{"formula": "rhombohedral Hf3ZrS8", "sg": "R-3m", "case": "Al substituting for Hf (Al_Hf), in the growth that favours it most", "xc": "r²SCAN+rVV10 with HSE06 band edges", "remark": "further charges may be stable", "formation energy (charge +1, Fermi level at VBM) [eV]": 1.52, "formation energy (charge -1, Fermi level at VBM) [eV]": 1.92}
{"formula": "SbAs3Te6", "sg": "P21/m", "case": "Te vacancy, site 2e at 0.57 0.25 0.9, in the growth that favours it most", "xc": "r²SCAN+rVV10 with HSE06 band edges", "remark": "further charges may be stable", "formation energy (charge +2, Fermi level at VBM) [eV]": 0.61, "formation energy (charge 0, Fermi level at VBM) [eV]": 1.56}